Ba1 O3 Zn2 (Immm)
functional: r²SCAN
unit cell volume: 160.0 Å³
number of formula units Z: 2
volume per atom: 13.33 Å³

Ag2SbBr6 (Pnnm)
functional: r2SCAN+rVV10
volume of the conventional unit cell: 516.6 Å³
number of formula units Z: 2
volume per atom: 28.70 Å³